Computed values

According to r²SCAN+rVV10, the Ti3Al (10-10)/triclinic HfZrO4 (110) [baddeleyite (110)] interface (remark: this method failed a lab check: work of separation) has a work of separation of 2.33 J/m².

At the r²SCAN+rVV10 level, Fm-3m Al(111) on Pm-3n Nb3Te(111) shows a work of separation of 3.21 J/m², a shortest distance across of 2.71 Å and a contact potential of 0.471 eV.

According to r²SCAN+rVV10, the SrTe (100)/Y2MoO6 (100) interface has a work of separation of 0.89 J/m², a shortest distance across of 2.43 Å and an interface dipole of -0.18 eV.

At the r²SCAN+rVV10 level, the Mg2PN3 (100)/hexagonal MoS2 (0001) interface shows a work of separation of 0.49 J/m², a shortest distance across of 2.74 Å and an interface dipole of -0.81 eV.

At the r²SCAN+rVV10 level, the Ta (110)/Ag2MoO4 (110) interface (remark: this method failed a lab check: work of separation) shows a work of separation of 3.85 J/m².

According to r²SCAN+rVV10, an Au (111)/wolframite-structured ZnWO4 (010) stack (remark: this method failed a lab check: a work of adhesion's change between two substrates) has a work of separation of 0.590 J/m², a work of adhesion (at most twice the metal's surface energy) of 0.588 J/m² and a contact angle of 121 degrees.

According to r²SCAN+rVV10, Fm-3m Al(111) on I4/mmm Li2CN2(101), fit 2 (remark: this method failed a lab check: work of separation) has a work of separation of 0.447 J/m².

According to r²SCAN+rVV10, a Zn (0001)/TiSi2 (111) (C49 type) stack has a work of separation of 1.35 J/m², a work of adhesion (at most twice the metal's surface energy) of 1.15 J/m², a contact angle of 0 degrees and a spacing of 2.00 Å.

At the r²SCAN+rVV10 level, the SiTe2 (0001)/AlGaAs2 (112) [zincblende (110)] interface (remark: this method failed a lab check: work of separation) shows a work of separation of 0.316 J/m².

At the r²SCAN+rVV10 level, the hexagonal Co (0001)/Bi2Te3 (0001) interface (remark: this method failed a lab check: work of separation) shows a work of separation of 1.25 J/m².

According to r²SCAN+rVV10, Pnnm CaCl2(010) on I-42m Cu2ZnGeSe4(101) has a work of separation of 0.511 J/m², a shortest distance across of 2.28 Å and an interface dipole of 0.0250 eV.

At the r²SCAN+rVV10 level, Pnma YAlO3(110) on R-3c Ga2O3(10-11), fit 2 shows a work of separation of 2.63 J/m², a shortest distance across of 1.84 Å and an interface dipole of -0.988 eV.